ordered In₀.₁₂₅Ga₀.₁₂₅Al₀.₇₅P₀.₇₅As₀.₂₅ (space group Cm); GFN1-xTB (tight binding); unit cell volume 706.9 Å³; number of atoms in the cell 32
defect stannite HgIn₂Te₄; SCAN; unit cell volume (14 atoms) 494.1 Å³
OsRu₃Se₈ (space group R-3); DFT-PBEsol; unit-cell volume (hexagonal axes, Z = 3) 624.2 Å³
ZnAl2Te4 (space group I-4); DFT (LDA); volume of the conventional unit cell 404.4 Å³; number of atoms in the cell 14